DFT results

- LiNa<sub>3</sub>Cl<sub>4</sub> (Pm-3m, no. 221): PET-OMat-S (machine-learned potential) (remark: doubtful: the cell and its end members may not have kept one structure) energy of mixing from NaCl and LiCl in the Fm-3m structure 25.20 meV/atom